compound; space group; theory; result
PbI2; #166; r²SCAN+rVV10; "E_vac − E_CBM (monolayer) 3.67 eV; single-layer thickness (outermost atoms, center to center) 3.77 Å; layer strain upon isolation from the bulk 0.0 %; bulk layer spacing d 7.07 Å; shortest interlayer contact distance d_min 4.23 Å"
MgNiI4; #10; r²SCAN+U+rVV10; "E_vac − E_CBM (monolayer) 4.44 eV; single-layer thickness (outermost atoms, center to center) 3.29 Å; layer strain upon isolation from the bulk 0.0 %; bulk layer spacing d 6.77 Å; shortest interlayer contact distance d_min 4.24 Å"
C7H7NO6Sr; P-1; r²SCAN+rVV10; "E_vac − E_CBM (monolayer) 2.47 eV; single-layer thickness (outermost atoms, center to center) 8.15 Å; bulk layer spacing d 6.91 Å; shortest interlayer contact distance d_min 1.68 Å"
Cu(IO3)2·2H2O; #14; r²SCAN+rVV10; "E_vac − E_CBM (monolayer) 5.42 eV; single-layer thickness (outermost atoms, center to center) 6.14 Å; bulk layer spacing d 6.47 Å; shortest interlayer contact distance d_min 1.61 Å"
C6H7ClCoN2O3; P21/c; r²SCAN+rVV10; "E_vac − E_CBM (monolayer) 4.20 eV; single-layer thickness (outermost atoms, center to center) 6.87 Å; bulk layer spacing d 5.89 Å; shortest interlayer contact distance d_min 2.03 Å"